Computed values

According to r²SCAN with HSE06 band edges, a H_i center in double perovskite ScCa2SbO6 has an unpaired-electron count n_unp at a net charge of +1 of 0.00, an unpaired-electron count n_unp at a net charge of 0 of 1 and an unpaired-electron count n_unp at a net charge of -1 of 0.00.
According to PBEsol, AuPd2V (space group P4/mmm) (uniaxially strained by +1.5% along [100]) has a lowest q = 0 optical phonon frequency ν_opt (minus sign if imaginary) of 78.66 cm-1.
At the HSE06 level, a N_O center in Al4GeO8 (space group C2/m) (site multiplicity 4, Wyckoff letter i, coordinates 0.44, 0, 0.08) (remark: further charges may be stable) shows an acceptor ionization energy (0/-) of 2.78 eV and a (0/-) defect level below the bottom of the conduction band of 3.17 eV.
According to r²SCAN, SnRb2Cl4 (space group C2/m) (remark: doubtful) has an electron effective mass m* of 0.81 mₑ.